intermetallic La2In2Ga (C2/m) was studied in r2SCAN meta-GGA, where its ε_2^inter(3 eV) equals 11 and its ε_2^inter(5 eV) equals 8.5.

Within r2SCAN+rVV10, C8H14Cu2N6O5 (C2/c) is found to have a mean Bader charge on copper atoms of 1.11 e, a mean Bader charge on carbon atoms of 1.06 e, a mean Bader charge on oxygen atoms of -1.24 e, a mean Bader charge on nitrogen atoms of -1.32 e and a mean Bader charge on hydrogen atoms of 0.24 e.